## GaCuMg in No. 129
r²SCAN results
total magnetic moment: 0.00 μB per formula unit

## Ag$_2$BaO$_4$ in No. 88
r2SCAN+U results
total magnetic moment: 0.00 μB per formula unit

## In$_2$MgSiN$_4$ in No. 31
r²SCAN results
total magnetic moment: 0.00 μB per formula unit

## AlFe$_2$O$_4$ in No. 160
r²SCAN results
total magnetic moment: 0.24 μB per formula unit

## InTeI in No. 156
r2SCAN+rVV10 results
total magnetic moment: 0.00 μB per formula unit

## Ni$_5$Ca$_2$O$_{12}$ in No. 2
PBEsol results
total magnetic moment: 0.00 μB per formula unit

## Fe7Co in P4/mmm
r²SCAN results
total magnetic moment: 20.26 μB per formula unit

## Mn$_2$TbB$_2$ in No. 139
HSE06 results
remark: not the ground state
total magnetic moment: 13.87 μB per formula unit

## SnRh$_2$NiCu$_4$O$_8$ in No. 10
r2SCAN+U results
total magnetic moment: 0.00 μB per formula unit

## Pb$_{11}$Cd$_4$Na$_5$ in No. 123
r²SCAN results
total magnetic moment: 0.00 μB per formula unit

## Ru$_6$MnMo in No. 187
r2SCAN+rVV10 results
total magnetic moment: 1.30 μB per formula unit

## Ga$_2$Ca$_3$SrSi$_6$ in No. 156
r²SCAN results
total magnetic moment: 0.00 μB per formula unit

## alpha-Sr2VO4 in I4/mmm
r2SCAN+rVV10 results
remark: other calculations of this phase find no net moment
total magnetic moment: 1.00 μB per formula unit

## W$_3$S$_{16}$ in No. 1
r2SCAN+rVV10 results
total magnetic moment: 0.00 μB per formula unit

## V$_3$O$_2$F$_4$ in No. 92
r2SCAN+rVV10 results
total magnetic moment: 7.00 μB per formula unit

## Hf$_3$KN$_4$ in No. 160
r²SCAN results
total magnetic moment: 0.00 μB per formula unit

## PtICl in Pc
r2SCAN+rVV10 results
total magnetic moment: 0.00 μB per formula unit

## Y2Ni8P in Amm2
r²SCAN results
total magnetic moment: 1.29 μB per formula unit

## In2WO4 in Fd-3m
PBE results
total magnetic moment: 0.00 μB per formula unit

## Ru$_2$CaSrO$_6$ in No. 121
HSE06 results
remark: another spin order may be lower
total magnetic moment: 4.0 μB per formula unit

## gallium vanadate (GaVO$_4$) in No. 63
r2SCAN+U+rVV10 results
total magnetic moment: 0.00 μB per formula unit

## NdB6 in Pm-3m
r²SCAN results
remark: 4f moments left out
total magnetic moment: 0.00 μB per formula unit

## TaIrBa$_2$S$_6$ in No. 164
r2SCAN+rVV10 results
total magnetic moment: 0.00 μB per formula unit

## GaHg$_2$CuTe$_4$ in No. 121
r²SCAN results
total magnetic moment: 0.00 μB per formula unit

## NiCo$_3$ in No. 221
r²SCAN results
total magnetic moment: 6.27 μB per formula unit

## NiK$_2$Br$_2$Cl$_2$ in No. 139
r2SCAN+rVV10 results
total magnetic moment: 0.00 μB per formula unit

## CoSrN in No. 57
r²SCAN results
total magnetic moment: 0.00 μB per formula unit

## H$_3$P$_5$O$_9$ in No. 2
r²SCAN results
total magnetic moment: 0.00 μB per formula unit

## indium(I) tetrafluoroborate (InBF$_4$) in No. 62
r2SCAN+rVV10 results
total magnetic moment: 0.00 μB per formula unit

## Al$_{16}$Pb$_7$SbTe$_{32}$ in No. 97
HSEsol results
remark: the magnetic order is undecided
total magnetic moment: 1.00 μB per formula unit

## Pb$_2$Ba$_3$O$_3$ in No. 139
r2SCAN+rVV10 results
total magnetic moment: 0.00 μB per formula unit

## PdCo$_2$ in No. 139
PBE results
total magnetic moment: 3.77 μB per formula unit